Simulation summary

B substituting for Si at the TiSi(010)/Si(110) interface, impurity sheet density 1.59×10¹⁴ cm⁻² by DFT (r2SCAN) (remark: the contact is strongly strained; the reference site may not be converged; an idealized interface; this method failed its lab check) -> segregation energy relative to bulk silicon -1.32 eV, bulk-to-interface segregation energy ΔE_seg (TiSi bulk reference) -0.60 eV, ΔE for impurity transfer (bulk Si → bulk TiSi) -0.71 eV
Ba2SiN2 [Cmce] by DFT (r2SCAN) -> Si–N nearest-neighbor distance 1.70 angstrom, Ba–N nearest-neighbor distance 2.77 angstrom
ZnAlB [P-3m1] by DFT (r2SCAN) -> Al NQCC (absolute value) 2.82 MHz, highest Al NQR frequency 0.845 MHz, main component V_zz of the EFG tensor at B 1.26 ×10²¹ V/m², η_Q(B) 0.00, B NQCC (absolute value) 1.23 MHz, highest B NQR frequency 0.617 MHz
LiAlCr4S8 (100) [F-43m] by DFT (r2SCAN) (remark: may be polar) -> γ_surf 0.7 J/m2
AgMn2InTe4 [I-42m] by r2SCAN+rVV10 -> heat of formation -0.4 eV/atom
RbNaO [R-3m] by AM05 (remark: doubtful: it relaxed to a cell whose proportions differ from the given one's by over 8%) -> mean atomic volume 24 Å3/atom
Ba2Pt4SnSb3 [P-4m2] by DFT (r2SCAN) -> mean atomic volume 24 Å3/atom
Sc2RhAl3 [R-3m] by DFT (r2SCAN) -> real part of the relative permittivity at 633 nm -6.6, Im(ε) at 633 nm 15
Sr2Ca2Bi2Se [I4/mmm] by r2SCAN + SOC -> spin splitting ΔE_VB 0.00 meV, valence-band spin-splitting strength α_v 0.00 eV Å, energy separation of the spin-split conduction bands 0.00 meV, SOC-induced spin-splitting parameter α (conduction band) 0.00 eV Å
SnAl2O4 [Cmcm] by DFT (LDA) -> CBM effective mass 0.55 m0
ZrAu6Zn [C2/m] by DFT (r2SCAN) -> bare plasma frequency ω_pl 4.06 eV, RMS Fermi velocity 5.78 ×10⁵ m/s, electrical resistivity times electron MFP 18.7 ×10⁻¹⁶ Ω m², smallest principal plasma frequency 3.08 eV, plasma frequency along the direction where it is highest 4.77 eV, best-axis ρλ 13.8 ×10⁻¹⁶ Ω m²
BaYCuS3 [Cmcm] by r2SCAN + SOC -> Seebeck coefficient S of the undoped material at 900 K -446 uV/K